Computed values

## tetragonal WPd3 (I4/mmm, tetragonal)
HSE06 hybrid DFT results
unit-cell volume (8 atoms): 117.1 Å³

## β-tin
r2SCAN meta-GGA results
unit cell volume: 110.3 Å³
number of atoms in the cell: 4
volume per atom: 27.58 Å³

## monoclinic LuIn2BiTe4 (P2/m, monoclinic)
vdW-DF-cx results
unit cell volume (Z = 1): 264.1 Å³

## orthorhombic NbWO4 (Pmn21, orthorhombic)
DFT (PBEsol) results
volume of the conventional unit cell: 135.8 Å³
number of formula units Z: 2
volume per atom: 11.32 Å³

## cubic ZrIrCuAl (F-43m, cubic)
HSE12s results
volume of the unit cell (Z = 4): 248.0 Å³
volume per atom: 15.50 Å³

## MgCd3S2Se2 (Cm)
PET-OMat-S (machine-learned potential) results
unit cell volume: 434.7 Å³
number of formula units Z: 2
volume per atom: 27.17 Å³

## AgAl3 (P4/nmm)
DFT (PBEsol) results
volume of the conventional unit cell: 129.9 Å³
number of atoms in the cell: 8

## orthorhombic Zn5In4As4Te5 (Imm2, orthorhombic)
r2SCAN+rVV10 results
cell volume (36 atoms): 1012 Å³

## tetragonal YHfGe (P4/nmm, tetragonal)
r2SCAN meta-GGA results
cell volume: 136.9 Å³
number of formula units Z: 2

## monoclinic Ba3In2BiSb3 (Cm, monoclinic)
DFT (PBEsol) results
volume of the conventional unit cell (Z = 2): 644.0 Å³

## W (Im-3m)
DFT (PBE) results
conventional cell volume (2 atoms): 32.24 Å³
volume per atom: 16.12 Å³

## cubic MgZn3Se4 (P-43m, cubic)
DFT (PBEsol) results
unit cell volume: 186.5 Å³
number of formula units Z: 1

## tetragonal CoGa3 (P42/mnm, tetragonal)
DFT (PBE) results
unit cell volume (16 atoms): 254.3 Å³
volume per atom: 15.89 Å³

## orthorhombic CeIrCu (Pnma, orthorhombic)
r2SCAN meta-GGA results
volume of the conventional unit cell: 220.9 Å³
number of formula units Z: 4

## rhombohedral LiBiHf2O6 (R3, rhombohedral)
DFT (PBEsol) results
cell volume (hexagonal axes, 30 atoms): 382.9 Å³
volume per atom: 12.76 Å³

## hexagonal Zr3Rh2PdIn3 (P-62m, hexagonal)
r2SCAN meta-GGA results
unit-cell volume (9 atoms): 171.3 Å³

## Ti2V2GaS8 (Imm2)
SevenNet-l3i5 (machine-learned potential) results
unit cell volume (26 atoms): 487.4 Å³

## orthorhombic HfSi3 (Pmma, orthorhombic)
r2SCAN meta-GGA results
unit cell volume: 295.7 Å³
number of atoms in the cell: 16

## orthorhombic BeCu2PbSe4 (Aem2, orthorhombic)
DFT (PBEsol) results
volume of the unit cell (32 atoms): 702.1 Å³
volume per atom: 21.94 Å³

## monoclinic CaCoO3 (P21/m, monoclinic)
r2SCAN+U results
cell volume V (Z = 2): 99.60 Å³
volume per atom: 9.960 Å³

## rhombohedral hafnium indium carbide (Hf2InC) (R3m, rhombohedral)
DFT-LDA results
unit cell volume (hexagonal axes, Z = 3): 201.8 Å³
volume per atom: 16.81 Å³

## cubic Ta7Pd (Pm-3, cubic)
DFT (PBEsol) results
cell volume V (Z = 1): 139.8 Å³

## monoclinic Sc3Hf4N8 (C2/m, monoclinic)
r2SCAN meta-GGA results
volume of the unit cell: 363.9 Å³
number of atoms in the cell: 30

## Ti2CS (P63/mmc)
SCAN results
unit cell volume (8 atoms): 99.12 Å³
volume per atom: 12.39 Å³